Simulation summary

Crystal; Symmetry; Theory; Remark; Result
trigonal Al₂NP; P3m1; DFT-PBE; -; unit cell volume (Z = 1) 60.99 Å³
trigonal Sc-Cu-In compound Sc₂CuIn₃; P3m1; AM05; -; "cell volume 124.4 Å³; number of atoms in the cell 6; volume per atom 20.74 Å³"
tetragonal Ti-Nb-Co compound TiNb₃Co₈; P-4m2; DFT-PBE; -; "unit cell volume 150.3 Å³; number of atoms in the cell 12"
monoclinic FeAsS₄; C2/m; rVV10; not the ground state; "unit cell volume 226.3 Å³; number of formula units Z 2; volume per atom 18.86 Å³"
tetragonal zirconium ruthenium platinum silicide Zr₂RuPt₃Si₄; P-4m2; DFT-r2SCAN; -; unit cell volume (Z = 1) 160.0 Å³
tetragonal tantalum nickel silicide TaNi₂Si₂; I4/mmm; WC; -; "cell volume 126.8 Å³; number of formula units Z 2"
Sn3Ge8Si; P3m1; GFN1-xTB (tight binding); -; "unit cell volume 310.8 Å³; number of atoms in the cell 12"
orthorhombic Sc-Mg-Au-Ga compound Sc₂MgAu₄Ga₂; Amm2; DFT-r2SCAN; -; volume of the conventional unit cell (Z = 2) 328.1 Å³
zinc-blende boron monophosphide; F-43m; DFT-PBE; -; "volume of the conventional unit cell (8 atoms) 94.03 Å³; volume per atom 11.75 Å³"
tetragonal Y-Ni-Cu compound Y₄NiCu₃; P4/mmm; optB86b-vdW; -; "unit cell volume 160.3 Å³; number of formula units Z 1; volume per atom 20.04 Å³"
ZnGe2HfO5; P3m1; DFT (LDA); -; volume of the conventional unit cell (9 atoms) 123.0 Å³
rock-salt zirconium(III) nitride; Fm-3m; vdW-DF-cx; -; unit-cell volume (Z = 4) 95.04 Å³